{"formula": "FeSi-type SnRh", "xc": "HSE06 + spin-orbit coupling", "undoped Seebeck coefficient at room temperature [μV/K]": 33, "undoped Seebeck coefficient at 600 K [μV/K]": 44, "undoped Seebeck coefficient at 900 K [μV/K]": 40}